Task: estimate the PBE force theorem, mean field result for CrK2Mn2S4 (space group Ibam) (transition: Néel).
Answer: mean-field Néel temperature by the force theorem 1459 K